Computed values

Mo3Nb2Ta (Cmmm) / DFT (LDA) / cell volume (12 atoms) 192.8 Å³
Ga3AlTeSeS2 (P1) / DFT-PBEsol (remark: doubtful) / cell volume 409.6 Å³ / number of atoms in the cell 16
Ga5Ni3Ce2 (Ibam) / DFT-r2SCAN / cell volume (40 atoms) 687.2 Å³ / volume per atom 17.18 Å³
PbNi4Ca4 (C2/m) / MACE-MPA-0 (machine-learned potential) / cell volume 400.7 Å³ / number of atoms in the cell 18 / volume per atom 22.26 Å³
EuAgAs (P63/mmc) / DFT-r2SCAN (remark: doubtful: the cell isn't fully relaxed) / cell volume (6 atoms) 141.3 Å³
SnHf2Se6 (P-31m) / HSE06+D3 / cell volume 236.4 Å³ / number of formula units Z 1
Ti2HfCo6Si6 (Fmmm) / DFT-PBEsol / cell volume 758.6 Å³ / number of atoms in the cell 60
TaMoCo3Al3 (Pmm2) / DFT-r2SCAN (remark: doubtful) / cell volume 109.0 Å³ / number of formula units Z 1 / volume per atom 13.63 Å³
CeOHI (R-3m) / r2SCAN+D3(BJ) / cell volume (hexagonal axes) 444.6 Å³ / number of atoms in the cell 24
Bi2O2Se (I4/mmm) / r2SCAN+rVV10 / cell volume (10 atoms) 184.0 Å³
ZnBaGe2S6 (P1) / r2SCANh / cell volume (10 atoms) 235.4 Å³
AlGaSrTe2S2 (Pnc2) / r2SCAN+D3(BJ)-ATM / cell volume 397.0 Å³ / number of atoms in the cell 14
W5Mo4 (I4/mmm) / DFT-PBEsol / cell volume (Z = 2) 279.6 Å³
TaZrBa2O6 (P4/mmm) / PBEsol+U / cell volume (Z = 1) 140.6 Å³
Pt3Hf5 (P-4m2) / DFT-r2SCAN / cell volume (8 atoms) 148.6 Å³
Cu2PF (P-1) / r2SCAN+rVV10 / cell volume 637.4 Å³ / number of formula units Z 12 / volume per atom 13.28 Å³
Ga2Zn2Ca (Fmmm) / DFT (LDA) / cell volume 355.4 Å³ / number of formula units Z 4
ScMnSe3 (C2/m) / DFT-r2SCAN / cell volume (20 atoms) 461.2 Å³ / volume per atom 23.06 Å³
CdCl2 (P-4m2) / DFT (LDA) (remark: doubtful: it relaxed to a cell whose proportions differ from the given one's by over 8%) / cell volume (3 atoms) 73.08 Å³
Ir2SrSiGe (I4mm) / DFT-HSE06 / cell volume (Z = 2) 182.2 Å³
InLa6Mg (Cm) / PET-OMAD-S (machine-learned potential) / cell volume (16 atoms) 494.4 Å³
scheelite-type TcAgO4 / DFT-PBE / cell volume (24 atoms) 351.4 Å³ / volume per atom 14.64 Å³
Na2KAsO4 (I-42m) / SevenNet-0 (machine-learned potential) / cell volume 253.7 Å³ / number of atoms in the cell 16 / volume per atom 15.86 Å³
GaInAu2Hf2 (P-4m2) / HSE12 / cell volume 126.9 Å³ / number of formula units Z 1 / volume per atom 21.15 Å³